At the PBEsol level, Al2Fe4MnSi in No. 123 shows an E_f of -0.34 eV atom⁻¹. At the r2SCAN+U level, CoNiBi4O8 in No. 103 shows an E_f of -1.29 eV atom⁻¹.